First-principles data

1. Na$_{2}$TiWO$_{6}$ (sodium titanium tungsten oxide) (R3): PBEsol unit cell volume (hexagonal axes) 337.1 Å³, number of atoms in the cell 30